First-principles data

Compound; Symmetry; observed; Functional; Result
monoclinic K2GeSe2S; C2/m; -; r²SCAN+rVV10 shifted to the HSE06 gap; "index of refraction for b-polarized light (589 nm) 2.01; principal index of refraction at λ = 589 nm with vibration direction 62° from c 2.15; refractive index at 589 nm in a direction 26° from the a axis 2.23"
trigonal MnPtTiO6; P-31c; -; r²SCAN+U shifted to the HSE06 gap; "ordinary-ray index of refraction at a wavelength of 589 nm 3.31; refractive index along the c axis at 589 nm 3.39"
Cs2MgNp2Se6; C2/m; -; r²SCAN+rVV10 shifted to the HSE06 gap; "refractive index n for 589 nm light polarised normal to (001) 2.24; refractive index for 589 nm light polarised at an angle of 31° to the b-axis 2.50; refractive index at 589 nm in a direction 31° from the a axis 2.53"
triclinic C16H16N4O3; P-1; -; r²SCAN+rVV10 shifted to the HSE06 gap; "refractive index at 589 nm in a direction 19° from the a axis 1.52; refractive index for 589 nm light polarised at an angle of 39° to the b-axis 1.95; principal index of refraction at λ = 589 nm with vibration direction 22° from c 2.89"
monoclinic Tl2NiCl2F2; C2/m; -; r²SCAN+U+rVV10 shifted to the HSE06 gap; "RI at 589 nm (close to the ab-plane normal) 2.01; refractive index at 589 nm in a direction 6° from the a axis 2.02; index of refraction for b-polarized light (589 nm) 2.08"
monoclinic Tl3Ca2PaS6; C2/m; -; r²SCAN+rVV10 shifted to the HSE06 gap; "refractive index n_a at 589 nm 2.64; index of refraction for b-polarized light (589 nm) 2.65; refractive index n for 589 nm light polarised normal to (001) 2.78"
BiReO4(OH)2; P1; -; r²SCAN shifted to the HSE06 gap + SOC; "refractive index n for 589 nm light polarised nearly normal to the b–c plane 2.24; refractive index for 589 nm light polarised at an angle of 28° to the b-axis 2.42; principal index of refraction at λ = 589 nm with vibration direction 55° from c 2.54"
orthorhombic PuHfO3; Pnma; -; r²SCAN shifted to the HSE06 gap; "refractive index n_a at 589 nm 2.98; index of refraction for b-polarized light (589 nm) 2.75; refractive index along the c axis at 589 nm 2.86"
triclinic C9H11IO3; P-1; -; r²SCAN+rVV10 shifted to the HSE06 gap; "refractive index at 589 nm in a direction 45° from the a axis 1.67; refractive index at 589 nm in a direction 50° from the a axis 1.71; principal index of refraction at λ = 589 nm with vibration direction 43° from c 1.82"
monoclinic C5H3BrO2; P21/c; -; r²SCAN+rVV10 shifted to the HSE06 gap; "refractive index n for 589 nm light polarised nearly normal to the b–c plane 1.65; index of refraction for b-polarized light (589 nm) 1.93; principal index of refraction at λ = 589 nm with vibration direction 3° from c 2.02"
KNaFeBr4; P21; -; r²SCAN+U+rVV10 shifted to the HSE06 gap; "principal index of refraction at λ = 589 nm with vibration direction 8° from c 1.77; index of refraction for b-polarized light (589 nm) 1.77; refractive index n for 589 nm light polarised nearly normal to the b–c plane 1.79"
hexagonal Sr3Co(CN)3; P63/m; -; r²SCAN shifted to the HSE06 gap; "ordinary-ray index of refraction at a wavelength of 589 nm 3.40; refractive index along the c axis at 589 nm 2.44"
CeAg3F7; Cm; -; r²SCAN shifted to the HSE06 gap; "principal index of refraction at λ = 589 nm with vibration direction 57° from c 1.92; index of refraction for b-polarized light (589 nm) 1.92; refractive index at 589 nm in a direction 20° from the a axis 2.03"
BiOF; Pnma; BiOF (zavaritskite, P4/nmm): refractive index 2.213 (at 589 nm, in the basal plane), refractive index 2.213 (at 589 nm); r²SCAN shifted to the HSE06 gap; "refractive index n_a at 589 nm 2.14; index of refraction for b-polarized light (589 nm) 2.27; refractive index along the c axis at 589 nm 2.13"
monoclinic C12H8B2I2; C2/m; -; r²SCAN+rVV10 shifted to the HSE06 gap; "principal index of refraction at λ = 589 nm with vibration direction 38° from c 1.79; index of refraction for b-polarized light (589 nm) 2.39; refractive index at 589 nm in a direction 35° from the a axis 2.52"
MgCoP2O7; C2; -; r²SCAN+U shifted to the HSE06 gap; "principal index of refraction at λ = 589 nm with vibration direction 19° from c 1.68; index of refraction for b-polarized light (589 nm) 1.69; refractive index at 589 nm in a direction 32° from the a axis 1.69"
tetragonal Fr2HgCl2F2; I4/mmm; -; r²SCAN+rVV10 shifted to the HSE06 gap; "ordinary-ray index of refraction at a wavelength of 589 nm 1.72; refractive index along the c axis at 589 nm 1.84"
CaFe3N3; P21/m; -; r²SCAN shifted to the HSE06 gap; "refractive index at 589 nm in a direction 57° from the a axis 3.35; principal index of refraction at λ = 589 nm with vibration direction 30° from c 3.75; refractive index for 589 nm light polarised at an angle of 20° to the b-axis 4.69"
monoclinic ZnIn2Se2S2; C2; -; r²SCAN+rVV10 shifted to the HSE06 gap; "index of refraction for b-polarized light (589 nm) 2.67; RI at 589 nm (close to the ab-plane normal) 2.70; refractive index at 589 nm in a direction 4° from the a axis 2.82"
monoclinic SrYb(CN2)Cl2; Cm; -; r²SCAN shifted to the HSE06 gap; "principal index of refraction at λ = 589 nm with vibration direction 25° from c 1.81; index of refraction for b-polarized light (589 nm) 1.82; refractive index at 589 nm in a direction 17° from the a axis 2.06"
K4PbO4; P-1; -; r²SCAN shifted to the HSE06 gap; "principal index of refraction at λ = 589 nm with vibration direction 50° from c 1.79; refractive index for 589 nm light polarised at an angle of 9° to the b-axis 1.81; refractive index at 589 nm in a direction 43° from the a axis 1.85"
monoclinic K3LaNd2O6; C2/m; -; r²SCAN shifted to the HSE06 gap; "principal index of refraction at λ = 589 nm with vibration direction 34° from c 1.80; index of refraction for b-polarized light (589 nm) 1.90; refractive index at 589 nm in a direction 49° from the a axis 1.90"
Na2PtH4; I4/mmm; -; r²SCAN shifted to the HSE06 gap; "ordinary-ray index of refraction at a wavelength of 589 nm 1.96; refractive index along the c axis at 589 nm 2.01"
orthorhombic SrIn2Se4; Cccm; -; r²SCAN+rVV10 shifted to the HSE06 gap; "refractive index n_a at 589 nm 2.89; index of refraction for b-polarized light (589 nm) 2.62; refractive index along the c axis at 589 nm 2.61"
C11H20Cl3GaN2; P-1; -; r²SCAN+rVV10 shifted to the HSE06 gap; "principal index of refraction at λ = 589 nm with vibration direction 6° from c 1.62; refractive index n for 589 nm light polarised nearly normal to the b–c plane 1.71; refractive index for 589 nm light polarised at an angle of 11° to the b-axis 1.73"
trigonal CsBiMo2O8; P-3; -; r²SCAN shifted to the HSE06 gap + SOC; "ordinary-ray index of refraction at a wavelength of 589 nm 1.96; refractive index along the c axis at 589 nm 1.95"
monoclinic RbHPO3F; P21/c; -; r²SCAN shifted to the HSE06 gap; "principal index of refraction at λ = 589 nm with vibration direction 15° from c 1.46; index of refraction for b-polarized light (589 nm) 1.48; refractive index at 589 nm in a direction 51° from the a axis 1.49"
monoclinic TlCaTiCl6; C2/c; -; r²SCAN+U+rVV10 shifted to the HSE06 gap; "refractive index at 589 nm in a direction 36° from the a axis 1.83; principal index of refraction at λ = 589 nm with vibration direction 36° from c 1.85; index of refraction for b-polarized light (589 nm) 1.85"
orthorhombic HgBeTe2; Pmc21; -; r²SCAN+rVV10 shifted to the HSE06 gap; "refractive index n_a at 589 nm 3.50; index of refraction for b-polarized light (589 nm) 3.57; refractive index along the c axis at 589 nm 3.55"
rhombohedral NaAc2US6; R3; -; r²SCAN+rVV10 shifted to the HSE06 gap; "ordinary-ray index of refraction at a wavelength of 589 nm 2.40; refractive index along the c axis at 589 nm 2.36"
monoclinic P2S5; C2/c; -; r²SCAN+rVV10 shifted to the HSE06 gap; "principal index of refraction at λ = 589 nm with vibration direction 13° from c 2.38; refractive index at 589 nm in a direction 40° from the a axis 2.68; index of refraction for b-polarized light (589 nm) 2.72"
monoclinic Sr2SmPaO6; P21/c; -; r²SCAN shifted to the HSE06 gap; "RI at 589 nm (close to the ab-plane normal) 1.91; index of refraction for b-polarized light (589 nm) 1.93; refractive index at 589 nm in a direction 7° from the a axis 1.93"